Computed values

| Crystal | Space group | Case | Theory | Result |
|---|---|---|---|---|
| CoCrSe4 | No. 10 | - | r²SCAN+rVV10 | energy above the convex hull 82 meV per atom; cohesive energy 3.71 eV/atom; DOS at the Fermi level 0.56 per eV per atom; γ_band 7.98 mJ/(mol K²); D_calc 6.20 g/cm³ |
| SrIn5Ga2 | Immm | - | r2SCAN | energy above the convex hull 83 meV per atom; cohesive energy 2.63 eV/atom; DOS at the Fermi level 0.34 per eV per atom; γ_band 6.40 mJ/(mol K²); D_calc 6.35 g/cm³ |
| Hf4NbRh3 | No. 47 | - | r2SCAN | energy above the convex hull 41 meV per atom; cohesive energy 6.70 eV/atom; DOS at the Fermi level 0.58 per eV per atom; γ_band 10.96 mJ/(mol K²); D_calc 13.08 g/cm³; energy of formation including the spin-orbit interaction -0.684 eV/atom |
| O19Ru4Sr7 | No. 12 | - | r2SCAN | energy above the convex hull 0.0 meV per atom; cohesive energy 5.16 eV/atom; DOS at the Fermi level 0.41 per eV per atom; γ_band 28.8 mJ/(mol K²); D_calc 5.70 g/cm³ |
| S3Sb8Se9 | No. 2 | - | r²SCAN+rVV10 | S_vib(50 K) 144 J/(mol K); S_vib(100 K) 350 J/(mol K); S_vib(200 K) 640 J/(mol K); S_vib(298 K) 828 J/(mol K); S_vib(600 K) 1170 J/(mol K); S_vib(1000 K) 1422 J/(mol K) |
| CrFe3Ta4 | No. 123 | - | PBEsol+DMFT | electronic specific-heat coefficient γ 40.200 mJ/(mol K²) |
| WRh6Pt | C2/m | - | r2SCAN | energy above the convex hull 42 meV per atom; cohesive energy 5.93 eV/atom; DOS at the Fermi level 1.18 per eV per atom; γ_band 22.16 mJ/(mol K²); D_calc 14.64 g/cm³; energy of formation including the spin-orbit interaction -0.142 eV/atom |
| BiIn5Sn | No. 123 | - | r2SCAN | cohesive energy 2.44 eV/atom; DOS at the Fermi level 0.47 per eV per atom; γ_band 7.70 mJ/(mol K²); D_calc 7.44 g/cm³; energy of formation including the spin-orbit interaction 0.063 eV/atom |
| Co4Zn | No. 87 | (100) slab, 8.3 Å thick | PBEsol+DMFT | electronic specific-heat coefficient γ 97.85 mJ/(mol K²) |
| chromium monoboride (CrB) | No. 194 | - | PBEsol+DMFT | electronic specific-heat coefficient γ 4.138 mJ/(mol K²) |
| Hf3NbC2Si2 | P3m1 | - | PBEsol+DMFT | electronic specific-heat coefficient γ 9.432 mJ/(mol K²) |
| Ca6MoO8 | No. 139 | - | r²SCAN+U | isochoric molar heat capacity at 50 K 27 J/(mol K); isochoric molar heat capacity at 100 K 112 J/(mol K); isochoric molar heat capacity at 200 K 248 J/(mol K); isochoric molar heat capacity at 298 K 306 J/(mol K); isochoric molar heat capacity at 600 K 354 J/(mol K); isochoric molar heat capacity at 1000 K 368 J/(mol K) |
| half-Heusler TiPdSn | F-43m | - | PBEsol | lowest optical phonon frequency at Γ (imaginary shown as negative) 193.5 cm⁻¹; coefficient of linear expansion at 300 K averaged over the three principal axes 8.156 ppm/K; thermodynamic Grüneisen parameter γ_th at 300 K 1.615; molar heat capacity at constant pressure and 300 K 71.13 J/(mol K); third-law entropy at 298.15 K 96.93 J/(mol K) |
| La3Ir2Al4 | C2/m | - | r2SCAN | energy above the convex hull 86 meV per atom; cohesive energy 5.20 eV/atom; DOS at the Fermi level 0.63 per eV per atom; γ_band 13.23 mJ/(mol K²); D_calc 7.33 g/cm³; energy of formation including the spin-orbit interaction -0.700 eV/atom |
| NbSi6TaW | No. 42 | - | PBEsol+DMFT | electronic specific-heat coefficient γ 5.652 mJ/(mol K²) |
| La2Au2As3 | C2/m | - | r2SCAN | energy above the convex hull 21 meV per atom; cohesive energy 4.37 eV/atom; DOS at the Fermi level 0.02 per eV per atom; γ_band 0.42 mJ/(mol K²); D_calc 8.80 g/cm³; energy of formation including the spin-orbit interaction -1.046 eV/atom |
| MgO32Si16 | No. 10 | - | r2SCAN | isochoric molar heat capacity at 50 K 127 J/(mol K); isochoric molar heat capacity at 100 K 284 J/(mol K); isochoric molar heat capacity at 200 K 554 J/(mol K); isochoric molar heat capacity at 298 K 735 J/(mol K); isochoric molar heat capacity at 600 K 1019 J/(mol K); isochoric molar heat capacity at 1000 K 1137 J/(mol K) |
| Co3Nb2Ru | No. 166 | - | PBEsol+DMFT | electronic specific-heat coefficient γ 32.130 mJ/(mol K²) |
| Ti6Pd5Pt | Cmmm | - | r2SCAN | energy above the convex hull 26 meV per atom; cohesive energy 5.15 eV/atom; DOS at the Fermi level 0.78 per eV per atom; γ_band 22.2 mJ/(mol K²); D_calc 9.10 g/cm³; energy of formation including the spin-orbit interaction -0.623 eV/atom |
| BCCa3Cl2N | No. 62 | - | r2SCAN | isochoric molar heat capacity at 50 K 30.4 J/(mol K); isochoric molar heat capacity at 100 K 86.4 J/(mol K); isochoric molar heat capacity at 200 K 140.0 J/(mol K); isochoric molar heat capacity at 298 K 160.8 J/(mol K); isochoric molar heat capacity at 600 K 184.0 J/(mol K); isochoric molar heat capacity at 1000 K 192.8 J/(mol K) |
| strontium tellurate (SrTeO4) | No. 60 | - | r²SCAN, harmonic, at constant volume | harmonic vibrational heat capacity at 298 K calculated with r2SCAN 112.8 J/(mol K) |
| S8Ta5 | No. 194 | - | r2SCAN | isochoric molar heat capacity at 50 K 53 J/(mol K); isochoric molar heat capacity at 100 K 138 J/(mol K); isochoric molar heat capacity at 200 K 244 J/(mol K); isochoric molar heat capacity at 298 K 283 J/(mol K); isochoric molar heat capacity at 600 K 313 J/(mol K); isochoric molar heat capacity at 1000 K 320 J/(mol K) |
| DyY3Ni2Ge6 | P6/mmm | - | PBEsol+DMFT | electronic specific-heat coefficient γ 11.22 mJ/(mol K²) |
| Mg2Co12As7 | P-6 | - | r2SCAN | energy above the convex hull 82 meV per atom; cohesive energy 3.98 eV/atom; DOS at the Fermi level 0.24 per eV per atom; γ_band 11.8 mJ/(mol K²); D_calc 7.91 g/cm³ |
| ZrZn8 | I4/mmm | - | r2SCAN | energy above the convex hull 86 meV per atom; cohesive energy 2.05 eV/atom; DOS at the Fermi level 0.35 per eV per atom; γ_band 7.38 mJ/(mol K²); D_calc 7.49 g/cm³ |
| BaCaMg2Pd | No. 123 | - | r2SCAN | energy above the convex hull 79 meV per atom; cohesive energy 2.64 eV/atom; DOS at the Fermi level 0.59 per eV per atom; γ_band 7.00 mJ/(mol K²); D_calc 3.59 g/cm³ |
| Rb2TiO3 | Cmce | - | r2SCAN | isochoric molar heat capacity at 50 K 46.2 J/(mol K); isochoric molar heat capacity at 100 K 79.2 J/(mol K); isochoric molar heat capacity at 200 K 109.2 J/(mol K); isochoric molar heat capacity at 298 K 124.2 J/(mol K); isochoric molar heat capacity at 600 K 141.0 J/(mol K); isochoric molar heat capacity at 1000 K 146.4 J/(mol K) |
| C2MoY | No. 194 | - | PBEsol+DMFT | electronic specific-heat coefficient γ 3.868 mJ/(mol K²) |
| Al3GaN4 | No. 6 | - | PBEsol | lowest optical phonon frequency at Γ (imaginary shown as negative) 171.4 cm⁻¹; coefficient of linear expansion at 300 K averaged over the three principal axes 3.279 ppm/K; thermodynamic Grüneisen parameter γ_th at 300 K 0.794; molar heat capacity at constant pressure and 300 K 127.36 J/(mol K); third-law entropy at 298.15 K 93.28 J/(mol K) |
| C2GaTa3 | No. 194 | - | r2SCAN | energy above the convex hull 0.0 meV per atom; cohesive energy 7.63 eV/atom; DOS at the Fermi level 0.08 per eV per atom; γ_band 1.14 mJ/(mol K²); D_calc 13.44 g/cm³; energy of formation including the spin-orbit interaction -0.637 eV/atom |
| Be2CuGaSe4 | No. 121 | - | r2SCAN | S_vib(50 K) 22.4 J/(mol K); S_vib(100 K) 72.8 J/(mol K); S_vib(200 K) 162.4 J/(mol K); S_vib(298 K) 228.0 J/(mol K); S_vib(600 K) 358.4 J/(mol K); S_vib(1000 K) 457.6 J/(mol K) |
| AlMo14Nb | No. 65 | - | r2SCAN | energy above the convex hull 55 meV per atom; cohesive energy 5.59 eV/atom; DOS at the Fermi level 0.63 per eV per atom; γ_band 23.5 mJ/(mol K²); D_calc 9.68 g/cm³ |